- Zr₃N₂ (#71): HSE06 hybrid DFT calculated E_g 0.00 eV
- Tl₂MnBr₄ (#11): HSE06 hybrid DFT calculated E_g 4.10 eV
- LiCuS (R-3m): r²SCAN+D4 with the gap of HSE06 lower wavelength bound of a waveguide's anomalous-dispersion regime 727 nm
- PdCl₄ (#15): r2SCAN meta-GGA r2SCAN band gap before spin-orbit correction 0.85 eV
- MgZn5Te6 (Pmm2): N12 direction-averaged hole mass m_h (harmonic mean) 0.227 m0
- BaCeAuSe₃ (#63): r²SCAN+rVV10 electron effective mass along the a axis 0.98 m0, effective electron mass in the b direction 1.9 m0, electron m* (∥ c) 2.8 m0
- tephroite (Mn₂SiO₄), (100) surface: r²SCAN+U surface energy σ 0.84 J m-2
- LiAg₂SbCl₆ (#146): r²SCAN with spin–orbit coupling SOC-induced valence-band spin splitting 43 meV, spin splitting Δ_CB 46 meV, spin-splitting coefficient α for conduction electrons 0.32 eV Å
- SrPbZn₂F₈ (#82): r²SCAN shifted to the HSE06 gap with spin–orbit coupling long-wavelength refractive index 1.59, electronic contribution to the dielectric constant 2.51, refractive index at a wavelength of 589 nm 1.60, birefringence Δn at long wavelengths 0.002, optical birefringence at 589 nm 0.003, reciprocal dispersive power 49
- Cs₂RbMn₂Br₇ (#139): r²SCAN+U+rVV10 Br 4p orbital occupancy per atom 5.7, band center ε_4p − E_VBM of occupied Br states -1.42 eV
- AuGeS (#31): r2SCAN meta-GGA highest phonon frequency ω_max 316 cm-1, DOS-weighted average phonon frequency ω_av 158 cm-1, Debye temp. (from avg. phonon frequency) 302 K, maximum phonon gap width Δω_max 28 cm-1, zero-point energy (ZPE) 29.3 meV atom⁻¹, specific isochoric heat capacity c_v at T = 298 K 0.234 J/(g K)
- Pb₂Sn₂MgSe₅ (#160): PET-OMat-S (machine-learned potential) modulus of rigidity (Hill average) 22.99 GPa, modulus of elasticity (Hill average) 59.33 GPa, second-order elastic constant C11 70.54 GPa, second-order elastic constant C12 28.73 GPa, second-order elastic constant C13 38.33 GPa, second-order elastic constant C33 74.26 GPa